Simulation summary

tetragonal RuSn₂ (I4/mcm) was studied in PBEsol+DMFT, where its Sommerfeld coefficient equals 4.914 mJ/(mol K²).